## PbCu2O2 in C2/c, temperature: 300
Boltzmann equation in PET-MAD, on a structure that the potential relaxed and DFT didn't results
relative coherence contribution to the lattice thermal conductivity at room temperature (BTE, machine-learned potential): 4.88 %
fraction of the scattering of heat-carrying phonons arising from four-phonon (4ph) processes at room temperature in a Boltzmann transport calculation with a machine learning interatomic potential (MLIP): 18.6 %
MLIP-BTE mean free path Λ_50 at 50% thermal conductivity accumulation at room temperature: 19.5 nm
lattice thermal conductivity κ_a at room temperature (Boltzmann transport, ML potential): 2.67 W/(m·K)
BTE-calculated LTC along the b axis at room temperature using a machine-learning force field (MLFF): 2.91 W/(m·K)
κ_L along c at room temperature (MLIP-BTE): 3.37 W/(m·K)

## Cu₂OCl₂ in Fddd, #70, at 600 K
DFT (r2SCAN) results
median group velocity v_g of the heat carriers in the direction of maximum thermal conductivity: 2.0 km s⁻¹
median relaxation time of heat-carrying phonons along the highest-κ direction: 2.9 ps

## Sn₂Mg₃CuS₈ in Imm2, #44
DFT (r2SCAN) results
F_vib(50 K): 39 meV/atom
F_vib(100 K): 37 meV/atom
F_vib(200 K): 22 meV/atom
F_vib(298 K): -3 meV/atom
F_vib(600 K): -120 meV/atom
F_vib(1000 K): -335 meV/atom

## AgAsO₄ in C2/c, #15
hybrid DFT (HSE06) results
electronic dielectric constant: 4.28
refr. index: 2.07
birefringence Δn: 0.316
reflectance in the transparent region below the gap: 0.121
clamped-ion polarisability: 11.2 Å³ per formula unit

## CrAlBa₂Te₅ in Cmc2₁, #36
r2SCAN+rVV10 results
electron band mass: 0.87 m0

## KBr(100) deposited on Mg₃NF₃(100)
r2SCAN+rVV10 results
ideal work of separation (W_sep): 0.319 J m-2
minimum atom–atom distance between film and substrate: 2.71 Å
dipole-induced potential shift at the interface: 0.115 eV

## LaSeF (lanthanum fluoroselenide) in Pnma, #62, at 300 K
r2SCAN+rVV10 results
κ_L along a in a single 100 nm grain: 1.6 W/(m·K)
κ_L ∥ b (within one 100 nm grain): 4.0 W/(m·K)
lattice thermal conductivity along the c axis within a single 100 nm grain: 1.7 W/(m·K)

## Ge5Si3 in R3m, +2.4% uniaxial strain along [11-20]
Tersoff (force field) results
lowest zone-centre optic mode frequency (negative when imaginary): 77.32 cm-1

## Zn₄AuPt₃Ba₂ in P-4m2, #115
DFT (r2SCAN) results
spectral width of the hyperbolic regime: 0.00 eV
average interband contribution to Im(ε) in the 800–2500 nm range: 38

## CuCaBa₃ in Pm-3m, #221
DFT (r2SCAN) results
optical reflectivity R at 450 nm: 37 %
optical reflectivity R at 550 nm: 67 %
optical reflectivity R at 633 nm: 69 %
optical reflectivity R at 650 nm: 67 %

## glassy AsSe₆S₃
r2SCAN+rVV10 results
remark: a learned potential made the glass
phonon heat capacity C_v(500 K) in the harmonic approximation: 0.376 J g⁻¹ K⁻¹
phonon heat capacity C_v(600 K) in the harmonic approximation: 0.379 J g⁻¹ K⁻¹

## Ba2IrO5 in Pnma
DFT (r2SCAN) results
enthalpy of formation: -2.1 eV atom⁻¹

## PdCuMg₄Ge₂ in P-6m2, #187
PET-OMat-S (machine-learned potential) results
bulk modulus B: 65 GPa

## C14H6BiClN2O4 in P-1
r2SCAN+rVV10 results
bulk modulus B: 17 GPa

## AgIrMg₃ in Cmcm, #63
DFT (r2SCAN) results
V_zz(Ag): -0.35 ×10²¹ V/m²

## Al₄Zn₃AgCa₂ in P-4m2, #115
DFT (r2SCAN) results
CIE L*: 79
colour parameter a*: -2
CIELAB b* (+ yellow, − blue): 1
C*_ab: 2

## ScY₂K₃S₆ in C2/m, #12
r2SCAN+rVV10 results
theoretical E_g^dir: 2.89 eV

## Sr3Al2Ge2 in Immm
DFT (r2SCAN) results
ω_max: 388 cm-1
mean vibrational frequency: 150 cm-1
Debye temperature from the first moment of the phonon density of states: 288 K
widest gap in the phonon density of states: 62 cm-1
zero-point energy: 27.9 meV/atom
constant-volume specific heat capacity at 298 K: 0.358 J g⁻¹ K⁻¹

## TlTi₂ in I4/mmm, #139
DFT-PBEsol results
remark: without LO-TO splitting
highest Γ-point phonon frequency: 269 cm-1

## C₁₄H₁₄Cl₄O in P-1, #2
r2SCAN+rVV10 shifted to the HSE06 gap results
E_onset (direct absorption, α = 1/μm): 6.05 eV
theoretical offset of the absorption onset above the band gap: 1.06 eV
E_onset (direct absorption, α = 10/μm): 6.99 eV
direct absorption coefficient at 589 nm: 0.00 per μm
maximum theoretical PV efficiency for a 0.5-micrometer-thick absorber (direct absorption only): 0.0 %

## TlKAsSe₃ in Pmmn, #59
r2SCAN+rVV10 results
enthalpy of formation: -0.6 eV atom⁻¹

## SnInMg₆ in P4/mmm, #123
DFT (r2SCAN) results
average Bader charge of Mg: 1.17 e
average Bader charge of In: -3.52 e
average Bader charge of Sn: -3.50 e

## Ti3O3N2 in Cm, at 300 K
DFT (r2SCAN) results
50% thermal conductivity accumulation frequency at 100 nm grain size: 106 cm-1
90% thermal conductivity accumulation frequency at 100 nm grain size: 290 cm-1

## Ba₆AsP₃ in R3, #146
r2SCAN+rVV10 results
switching energy barrier ΔE (upper limit): 90.6 meV/atom
upper limit on the depth of the polar energy well: 90.6 meV/atom
upper bound on the theoretical polarization switching field: 13.8 MV/cm
E_nonpolar − E_polar: 90.6 meV/atom

## NpBaNaBr₆ in P-31c, #163
r2SCAN+rVV10 results
distance to the convex hull: 78 meV/atom
energy of cohesion: 3.95 eV atom⁻¹
density: 4.43 g cm⁻³
ΔE_f with SOC: -2.012 eV atom⁻¹

## Ga₂Sr₅F₁₆ in Ccce, #68
DFT (r2SCAN) results
electron band mass: 0.57 m0

## Rb2WBr4Cl2 in C2/m
r2SCAN+U+rVV10 results
Néel temperature: 3.8 K
T_ord (mean field): 13 K
Curie–Weiss temperature: -10 K
magnon bandwidth W: 4.1 meV
spin-wave velocity along the fastest direction: 3.3 km s⁻¹

## Mo₂P (dimolybdenum phosphide) in P2₁/m, #11, (10-1) surface
DFT (r2SCAN) results
workfunction: 4.4 eV

## Ag₅YSr₂S₆ in C2/m, #12
r2SCAN shifted to the HSE06 gap results
static refractive index n(0): 2.50
electronic dielectric constant: 6.26
real part of the complex refractive index at 589 nm: 2.70
birefringence in the long-wavelength limit: 0.128
Δn at 589 nm: 0.163
E_onset (direct absorption, α = 1/μm): 2.37 eV

## TaTiB₃ in Cmcm, #63
DFT (r2SCAN) results
bulk modulus B: 279 GPa

## RuAg₂BaF₈ in P2/m, #10
hybrid DFT (HSE06) results
theoretical E_g^dir: 2.45 eV

## WNi₂MgO₆ in R3, #146
r2SCAN+U results
m_h* (ab plane): 3.3 m0
c-axis hole effective mass: 47 m0